First-principles data

HSE06 run on RhAu2Zn3 in P4/mmm finished: near-Fermi-level density of states (DOS, window half-width ≈ 0.2 eV) = 0.205 states/eV per atom
r2SCAN run on Sc5In2Bi in I4/mcm, no. 140 finished: absorptive part of the interband relative permittivity at 0.5 eV = 46, absorptive part of the interband relative permittivity at 0.75 eV = 26, absorptive part of the interband relative permittivity at 1 eV = 30, absorptive part of the interband relative permittivity at 1.25 eV = 31, absorptive part of the interband relative permittivity at 1.5 eV = 24, absorptive part of the interband relative permittivity at 2 eV = 15
r²SCAN with HSE06 band edges run on LiTlNd2Mo4O16 in C2/c, interstitial H, in the growth that favours it most finished: defect formation energy of the +1 charge state for E_F at the valence band edge = -1.40 eV, defect formation energy of the 0 charge state for E_F at the valence band edge = 1.15 eV, defect formation energy of the -1 charge state for E_F at the valence band edge = 4.88 eV
r²SCAN+rVV10 run on LiSbO2(100) surface in C2/c, no. 15 finished: surface IP = 5.6 eV
r²SCAN+rVV10 run on chalcanthite (CuSO4·5H2O) finished: shear modulus μ = 16.0 GPa, Young's modulus E = 42.3 GPa, Poisson ratio = 0.32, volumetric mass density = 2.39 g/cm3, inverse volume compressibility = 36.1 GPa, universal elastic anisotropy index = 0.84 [experimental value: density 2.29 g/cm³ (chalcanthite)]
DD-RSH-CAM run on nickel metasilicate in R-3, no. 148, -2.25% strain applied along the [0001] axis finished: magnetization M = 0.4 μ_B/atom
r2SCAN run on Ni4Cu7Zn(0001) surface in P63, no. 173 finished: surface energy σ = 1.6 J/m2
r2SCAN run on Ti5NbSb2 in P-4m2, no. 115 finished: ρ × λ (worst axis) = 23.6 ×10⁻¹⁶ Ω m², spin polarization P of the electric current = 12 %
HSE06 run on As2SiO5 in Cmc21 (remark: doubtful: this method may have relaxed the cell to another structure than the given one) finished: average volume per atom = 15 A^3/atom
r²SCAN+rVV10 run on BaAl2Se4(310) surface in P4/nbm, no. 125, outermost layer 0.5 Se (out of 2 Se), subsurface a half layer of Ba, 0.5 Se (out of 2 Se), a half layer of Al, 1.5 Se (out of 2 Se), a half layer of Ba, 1.5 Se (out of 2 Se) and 2 Al, from the bulk band edges finished: surface electron affinity = 1.8 eV
r2SCAN run on Sc2Se in Pnma finished: electron count per formula unit in the interstitial region = 0.08
HSE12s run on YV2Ge2 in I4/mmm, no. 139 finished: lowest Γ-point phonon frequency excluding acoustic modes (imaginary reported as negative) = 140.0 cm⁻¹
r2SCAN run on Sc2ZnAl2 in C2/m, no. 12 finished: magnetization M = 0.0 μ_B/atom
r²SCAN+rVV10 run on RuI2Br in Amm2, no. 38 finished: real part ε_1 of the complex permittivity for 633 nm light = 8.4, imaginary permittivity ε″ at 633 nm = 5.0
r2SCAN run on ScRhP in P-62m, no. 189 finished: ratio of absorption cross-section to particle volume for a small sphere suspended in water at wavelengths of 400 to 700 nm = 11 μm²/μm³, ratio of absorption cross-section to particle volume for a small sphere suspended in water at wavelengths of 700 to 1350 nm = 5.4 μm²/μm³
r²SCAN+SOC run on rocksalt indium nitride (remark: The undoped crystal's own electrons and holes change the coefficient by 10 μV/K or more up to 10¹⁹ per cm³ at 600 K and up to 10²⁰ at 900 K, and the second set's often at heavier doping and lower temperature too. Those values, of which some even have their sign reversed, hang on the gap, and on giving electrons and holes the same relaxation time. r2SCAN usually makes a gap too narrow. HSE06 gives these bands a gap of 0.96 eV) finished: intrinsic carrier conc. (T = 300 K) = 6.8e+15 cm^-3, intrinsic carrier conc. (T = 600 K) = 1e+18 cm^-3, intrinsic carrier conc. (T = 900 K) = 6e+18 cm^-3
r²SCAN+rVV10 run on bilayer with CdPSe3 on top of BiTeBr finished: interlayer adhesion energy = 10.61 meV/Å^2, interfacial distance = 3.482 angstrom
PET-OMAD-S (machine-learned potential) run on Zn4S3Te in R3m finished: lowest Γ-point phonon frequency excluding acoustic modes (imaginary reported as negative) = 39.73 cm⁻¹
r2SCAN run on NdHfSi4C2N5 in Cc, no. 9, temperature: 300 finished: r2SCAN BTE lattice thermal conductivity along c at room temperature = 3.52 W/m·K
N12 run on In3BN3P in P3m1, no. 156, (11-20) biaxial strain, ε = -1% finished: lowest Γ-point phonon frequency excluding acoustic modes (imaginary reported as negative) = 57.30 cm⁻¹
r²SCAN+U run on α-manganese orthogermanate, calculated at 300 K finished: cubic force at classical thermal amplitudes (% of harmonic) = 16, 100 × τ_4ph⁻¹/τ_total⁻¹ for heat-carrying modes = 10, coherences' conductivity κ_C as a percentage of total lattice thermal conductivity = 13
r²SCAN with HSE06 band edges run on BaZn2(AsO4)2 in P21/c, no. 14, Zn antisite on the Ba site finished: 0–0 transition energy for electron capture starting from charge state +1 = 3.90 eV, relaxation energy for electron capture in charge state +1 = 1.19 eV, average phonon energy ⟨ħω⟩ for electron trapping at a defect of charge +1 = 60 meV, lower bound to the Huang-Rhys S factor for electron capture at a centre in charge state +1 = 19.8, classical energy barrier to non-radiative electron capture by the defect in charge state +1 = 1.54 eV, luminescence peak if a centre of charge +1 captures an electron radiatively = 2.71 eV
r²SCAN+rVV10 run on Tl2NpTe3 in C2/m, no. 12 finished: formation enthalpy = -0.7 eV/atom
r2SCAN run on La3Pt8Sb in R3m, no. 160 finished: D(E_F) = 0.54 per eV per atom
HSE06+SOC run on tetragonal platinum(II) sulfide, holes in the valence band finished: thermoelectric power at 900 K and a carrier density of 1e+18 cm⁻³ = 720 uV/K, thermoelectric power at 900 K and a carrier density of 1e+19 cm⁻³ = 523 uV/K, thermoelectric power at 900 K and a carrier density of 1e+20 cm⁻³ = 333 uV/K, thermoelectric power at 900 K and a carrier density of 1e+21 cm⁻³ = 174 uV/K
r²SCAN, from the optical spectrum run on Li2Si in Pnma, no. 62 finished: ħω_p (Drude) = 4.23 eV
r²SCAN+rVV10 run on orthorhombic CsS (011) on top of hexagonal YCuO2 (10-10) finished: W_sep = 0.234 J/m2, shortest film–substrate distance = 3.08 angstrom, interface dipole (ID) = -0.634 eV
r²SCAN+U run on Sr6Ca2Co3Fe5O24 in P2, no. 3 finished: avg. Bader charge (Sr) = 1.63 e, avg. Bader charge (Ca) = 1.64 e, avg. Bader charge (Co) = 1.75 e, avg. Bader charge (Fe) = 1.96 e, avg. Bader charge (O) = -1.17 e
r²SCAN+rVV10 run on plumboselite (Pb3O2(SeO3)) in Cmc21 finished: inverse volume compressibility = 37.5 GPa
HSE06 run on Ag2HgGeS4 in I-42m, no. 121, Ag-site vacancy (remark: further charges may be stable) finished: (+1/-1) level relative to the valence band maximum = 0.13 eV, (+1/-1) level's depth below the conduction band minimum = 1.09 eV
r2SCAN run on largely disordered Pd3Ba on amorphous HfO2 with 4.5 O/nm² between them (remark: a learned potential made the glass) finished: work function of the separated electrode = 3.381 eV
r²SCAN+D3(BJ) run on HfTaS2Se2 in P2/m, no. 10 finished: near-Fermi-level density of states (DOS, window half-width ≈ 0.4 eV) = 0.361 states/eV per atom